Task: estimate the GGA-PBEsol result for CLi (Immm) (-0.8% (001) biaxial strain).
Answer: distance from C to its farthest first-shell neighbor 1.258 angstrom and strain perpendicular to the (001) plane 0.286 %